Calculated properties

Compound	Space group	Method	Result
C₅H₁₀N₂Te₂	C2/c, no. 15	rVV10	unit-cell volume 823.8 Å³; number of formula units Z 4; volume per atom 10.84 Å³
BaFe(AsO₄)₂	C2/m, no. 12	r2SCAN+U	cell volume V (24 atoms) 339.8 Å³; volume per atom 14.16 Å³